{"compound": "Sb16Se3", "space_group": "R-3m, no. 166", "system": "121Sb Mössbauer parameters", "method": "r²SCAN+rVV10", "mean isomer shift against InSb [mm/s]": -3.20}
{"compound": "Ba3Ag2Zn2Sb4", "space_group": "P-3m1", "system": "121Sb Mössbauer spectrum", "method": "r²SCAN+rVV10", "mean isomer shift against InSb [mm/s]": 1.16}
{"compound": "Ba5Sb2O10", "space_group": "Cmc2_1, no. 36", "system": "121Sb Mössbauer parameters", "method": "r²SCAN", "mean isomer shift against InSb [mm/s]": 7.49}
{"compound": "Fr3Sb5O9", "space_group": "P31m, no. 157", "system": "121Sb Mössbauer parameters", "method": "r²SCAN+rVV10", "mean isomer shift against InSb [mm/s]": -1.33}
{"compound": "Ba7Ga4Sb9", "space_group": "Pmmn", "system": "121Sb Mössbauer spectrum", "method": "r²SCAN+rVV10", "mean isomer shift against InSb [mm/s]": 0.34}
{"compound": "BaInSb", "space_group": "Cm, no. 8", "system": "121Sb Mössbauer parameters", "method": "r²SCAN+rVV10", "mean isomer shift against InSb [mm/s]": 0.28}
{"compound": "Sr2Ir3PdSb4", "space_group": "P-4m2, no. 115", "system": "121Sb Mössbauer parameters", "method": "r²SCAN", "mean isomer shift against InSb [mm/s]": 1.85}
{"compound": "Sr2Pd4SnSb3", "space_group": "P-4m2, no. 115", "system": "121Sb Mössbauer parameters", "method": "r²SCAN", "mean isomer shift against InSb [mm/s]": 0.91}